Simulation summary

With DFT (r2SCAN), we obtain for SrMgSn in P4/nmm, no. 129 a wavelength of the dip in R(λ) of 420 nm and a reflectance at the local minimum of the reflection spectrum of 50 %.
With DFT (r2SCAN), we obtain for La₃PdPt₂Pb₃ in P-62m, no. 189 a wavelength of the dip in R(λ) of 430 nm and a reflectance at the local minimum of the reflection spectrum of 43 %.
With DFT (r2SCAN), we obtain for La₅Pb₃Sb in P6₃/mcm, no. 193 a wavelength of the dip in R(λ) of 400 nm and a reflectance at the local minimum of the reflection spectrum of 41 %.
Calculations on TaPd₈ in I4/mmm, no. 139 with DFT (r2SCAN) yield a wavelength of the dip in R(λ) of 520 nm and a reflectance at the local minimum of the reflection spectrum of 58 %.
Calculations on CaPtIn₆ in P4/mmm, no. 123 with DFT (r2SCAN) yield a wavelength of the dip in R(λ) of 740 nm and a reflectance at the local minimum of the reflection spectrum of 57 %.
With DFT (r2SCAN), we obtain for MgNiGe in Pnma, no. 62 a wavelength of the dip in R(λ) of 420 nm and a reflectance at the local minimum of the reflection spectrum of 40 %.
With DFT (r2SCAN), we obtain for PdTi6S12 in C2/m a wavelength of the dip in R(λ) of 420 nm and a reflectance at the local minimum of the reflection spectrum of 28 %.
Calculations on Mo₂Rh in I4/mmm, no. 139 with DFT (r2SCAN) yield a wavelength of the dip in R(λ) of 440 nm and a reflectance at the local minimum of the reflection spectrum of 62 %.